{"compound": "CsBa₂BiO₅", "space_group": "No. 71", "method": "r²SCAN", "electrons per atom (filled shells, Cs 5p)": 5.9, "band centre from the valence band top (filled shells, Cs 5p) [eV]": -7.07, "electrons per atom (filled shells, Ba 5p)": 5.9, "band centre from the valence band top (filled shells, Ba 5p) [eV]": -10.58, "electrons per atom (filled shells, Bi 6s)": 1.0, "band centre from the valence band top (filled shells, Bi 6s) [eV]": -8.16}
{"compound": "Ba₂Cu₃O₄F₂", "space_group": "No. 139", "method": "r2SCAN+U", "electrons per atom (filled shells, F 2p)": 5.7, "band centre from the valence band top (filled shells, F 2p) [eV]": -4.47}
{"compound": "AgZn3", "space_group": "P63/mmc", "method": "r²SCAN", "electrons per atom (filled shells, Ag 4d)": 9.8, "band centre from the Fermi level (filled shells, Ag 4d) [eV]": -5.61, "electrons per atom (filled shells, Zn 3d)": 10, "band centre from the Fermi level (filled shells, Zn 3d) [eV]": -7.92}
{"compound": "La2PtO4", "space_group": "I4/mmm", "method": "r²SCAN", "electrons per atom (filled shells, La 5d)": 1.2, "band centre from the Fermi level (filled shells, La 5d) [eV]": -3.09, "electrons per atom (filled shells, La 4f)": 0.2, "band centre from the Fermi level (filled shells, La 4f) [eV]": -2.15, "electrons per atom (filled shells, Pt 5d)": 8.3, "band centre from the Fermi level (filled shells, Pt 5d) [eV]": -2.89}
{"compound": "Na₂BiInCl₆", "space_group": "No. 146", "method": "r2SCAN+rVV10", "electrons per atom (filled shells, Cl 3p)": 5.5, "band centre from the valence band top (filled shells, Cl 3p) [eV]": -2.52}
{"compound": "GdNiAl₂", "space_group": "No. 63", "method": "r²SCAN", "electrons per atom (filled shells, Gd 5d)": 2.2, "band centre from the Fermi level (filled shells, Gd 5d) [eV]": -2.27, "electrons per atom (filled shells, Gd 4f)": 7.0, "band centre from the Fermi level (filled shells, Gd 4f) [eV]": -5.18, "electrons per atom (filled shells, Ni 3d)": 8.9, "band centre from the Fermi level (filled shells, Ni 3d) [eV]": -2.22}
{"compound": "Mn₃Pt", "space_group": "No. 139", "method": "r²SCAN", "electrons per atom (filled shells, Mn 3d)": 5.6, "band centre from the Fermi level (filled shells, Mn 3d) [eV]": -3.37, "electrons per atom (filled shells, Pt 5d)": 9.1, "band centre from the Fermi level (filled shells, Pt 5d) [eV]": -3.92}
{"compound": "Sc₉C₂Bi₃", "space_group": "No. 164", "method": "r²SCAN", "electrons per atom (filled shells, Bi 6p)": 3.9, "band centre from the Fermi level (filled shells, Bi 6p) [eV]": -3.78}
{"compound": "YBi₃", "space_group": "No. 25", "method": "r2SCAN+rVV10", "electrons per atom (filled shells, Y 4d)": 1.8, "band centre from the Fermi level (filled shells, Y 4d) [eV]": -2.35, "electrons per atom (filled shells, Bi 6s)": 1.8, "band centre from the Fermi level (filled shells, Bi 6s) [eV]": -10.88, "electrons per atom (filled shells, Bi 6p)": 3.4, "band centre from the Fermi level (filled shells, Bi 6p) [eV]": -2.57}
{"compound": "LiPdAlF6", "space_group": "P-31c", "method": "r²SCAN", "electrons per atom (filled shells, Pd 4d)": 8.3, "band centre from the valence band top (filled shells, Pd 4d) [eV]": -1.10, "electrons per atom (filled shells, Al 3p)": 0.5, "band centre from the valence band top (filled shells, Al 3p) [eV]": -4.74, "electrons per atom (filled shells, F 2p)": 5.7, "band centre from the valence band top (filled shells, F 2p) [eV]": -3.43}
{"compound": "La₄P₂Se", "space_group": "No. 166", "method": "r2SCAN+rVV10", "electrons per atom (filled shells, Se 4p)": 4.5, "band centre from the Fermi level (filled shells, Se 4p) [eV]": -4.07}
{"compound": "calcium dihydrogen arsenate", "space_group": "No. 2", "method": "r²SCAN", "electrons per atom (filled shells, H 1s)": 0.3, "band centre from the valence band top (filled shells, H 1s) [eV]": -6.42, "electrons per atom (filled shells, As 4s)": 0.5, "band centre from the valence band top (filled shells, As 4s) [eV]": -8.44, "electrons per atom (filled shells, As 4p)": 1.2, "band centre from the valence band top (filled shells, As 4p) [eV]": -4.40}
{"compound": "K₃PaPu₂S₆", "space_group": "No. 12", "method": "r2SCAN+rVV10", "electrons per atom (filled shells, Pu 5f)": 5.5, "band centre from the Fermi level (filled shells, Pu 5f) [eV]": -0.92, "electrons per atom (filled shells, S 3p)": 4.7, "band centre from the Fermi level (filled shells, S 3p) [eV]": -3.94}
{"compound": "Au3InSn2", "space_group": "I4/mmm", "method": "r²SCAN", "electrons per atom (filled shells, Au 5d)": 9.6, "band centre from the Fermi level (filled shells, Au 5d) [eV]": -4.85, "electrons per atom (filled shells, In 5s)": 1.5, "band centre from the Fermi level (filled shells, In 5s) [eV]": -5.11, "electrons per atom (filled shells, In 5p)": 1.8, "band centre from the Fermi level (filled shells, In 5p) [eV]": -3.76}
{"compound": "BaMnSiSe₄", "space_group": "No. 11", "method": "r2SCAN+rVV10", "electrons per atom (filled shells, Ba 5p)": 6.0, "band centre from the valence band top (filled shells, Ba 5p) [eV]": -13.29, "electrons per atom (filled shells, Mn 3d)": 5.3, "band centre from the valence band top (filled shells, Mn 3d) [eV]": -3.07, "electrons per atom (filled shells, Si 3p)": 2.3, "electrons per atom (filled shells, Se 4p)": 4.9}
{"compound": "CsHTe", "space_group": "No. 38", "method": "r2SCAN+rVV10", "electrons per atom (filled shells, Cs 5p)": 6.0, "band centre from the valence band top (filled shells, Cs 5p) [eV]": -8.70, "electrons per atom (filled shells, H 1s)": 1.0, "band centre from the valence band top (filled shells, H 1s) [eV]": -7.38, "electrons per atom (filled shells, Te 5s)": 1.8, "band centre from the valence band top (filled shells, Te 5s) [eV]": -10.13}